Pt2Cu3Zn3 [Pmmm]; DFT-r2SCAN; elastic stiffness constant C11 222 GPa; elastic stiffness constant C12 143 GPa; elastic stiffness constant C13 150 GPa; elastic stiffness constant C22 218 GPa; elastic stiffness constant C23 149 GPa; elastic stiffness constant C33 222 GPa
SrPF [Cmcm, no. 63]; DFT-r2SCAN; elastic stiffness constant C11 105 GPa; elastic stiffness constant C12 45.8 GPa; elastic stiffness constant C13 35.1 GPa; elastic stiffness constant C22 88.3 GPa; elastic stiffness constant C23 33.9 GPa; elastic stiffness constant C33 124 GPa
SrFeCr₂O₈ (strontium iron chromium oxide) [C2/m, no. 12]; r2SCAN+U; elastic stiffness constant C46 -15.2 GPa
Lu₂Na₂B₂TeO₁₀ [P2₁/c, no. 14]; DFT-r2SCAN; elastic stiffness constant C44 47.7 GPa; elastic stiffness constant C55 48.5 GPa; elastic stiffness constant C66 51.5 GPa; elastic stiffness constant C15 -2.8 GPa; elastic stiffness constant C25 9.9 GPa; elastic stiffness constant C35 -33.7 GPa
Rh2SbAs [Pmn21]; DFT-r2SCAN; elastic stiffness constant C44 81.6 GPa; elastic stiffness constant C55 74.6 GPa; elastic stiffness constant C66 76.7 GPa
Ag₇NiF₁₂ (silver nickel fluoride) [R3̄, no. 148]; r2SCAN+U; elastic stiffness constant C11 36.6 GPa; elastic stiffness constant C12 17.5 GPa; elastic stiffness constant C13 16.2 GPa; elastic stiffness constant C33 31.0 GPa; elastic stiffness constant C44 7.0 GPa; elastic stiffness constant C14 1.2 GPa